Simulation summary

When As₃Ga₇N₂P₂ [R3m, No. 160] is calculated with DFT (r2SCAN), the cell volume V (hexagonal axes, 42 atoms) is 784.0 Å³.
We ran DFT (PBE) on the Rb-Au compound Rb₅Au₃ [P3m1, No. 156] (remark: doubtful) and found that its cell volume V is 461.4 Å³ and its number of formula units Z is 1.
When magnesium cadmium arsenide (Mg₂CdAs₂) [P4̄m2, No. 115] is calculated with DFT (PBE), the cell volume V is 110.6 Å³ and the number of formula units Z is 1.
We ran DFT (PBEsol) on γ′-Co₃Ti and found that its cell volume V is 44.51 Å³ and its number of atoms in the cell is 4.
When monoclinic BaBiO3 [C2/m] is calculated with MACE-MPA-0 (machine-learned potential), the cell volume V is 343.9 Å³, the number of atoms in the cell is 20 and the volume per atom is 17.19 Å³.
When the Mn-Co-Ga compound MnCo₃Ga₄ [P4/mmm, No. 123] is calculated with MACE-MPA-0 (machine-learned potential), the cell volume V is 99.28 Å³ and the number of atoms in the cell is 8.
We ran WC on ordered Hf₀.₅Zr₀.₅Rh₂ [F4̄3m, No. 216] and found that its cell volume V is 387.9 Å³, its number of atoms in the cell is 24 and its volume per atom is 16.16 Å³.
We ran DFT (LDA) on Hf₂N₂O [I4/mmm, No. 139] and found that its cell volume V is 167.5 Å³ and its number of atoms in the cell is 10.
When the Lu-Pa-Ir compound LuPaIr₂ [Amm2, No. 38] is calculated with DFT (r2SCAN), the cell volume V (Z = 2) is 163.6 Å³.
When sodium lithium vanadium oxide (NaLiV₂O₆) [R3, No. 146] is calculated with DFT (r2SCAN), the cell volume V (hexagonal axes) is 306.0 Å³ and the number of formula units Z is 3.
When erbium iron carbide (Er₂FeC₄) [Ibam, No. 72] is calculated with DFT (PBE), the cell volume V is 352.8 Å³, the number of atoms in the cell is 28 and the volume per atom is 12.60 Å³.
When hafnium tin oxide (HfSn₃O₈) [Pmmm, No. 47] is calculated with MACE-MPA-0 (machine-learned potential), the cell volume V is 132.2 Å³, the number of atoms in the cell is 12 and the volume per atom is 11.02 Å³.
When tantalum tungsten sulfide (TaWS₄) [P3̄m1, No. 164] is calculated with optB88-vdW, the cell volume V is 227.4 Å³ and the number of atoms in the cell is 12.
We ran rSCAN on LuMgNO [P4/mmm, No. 123] and found that its cell volume V is 47.59 Å³ and its number of atoms in the cell is 4.
We ran DFT (r2SCAN) on the Hf-Pd-Ga compound HfPd₉Ga₂ [P4/mmm, No. 123] and found that its cell volume V is 180.7 Å³, its number of atoms in the cell is 12 and its volume per atom is 15.06 Å³.
We ran rev-vdW-DF2 on F₂O [Pnma, No. 62] and found that its cell volume V is 166.7 Å³ and its number of formula units Z is 4.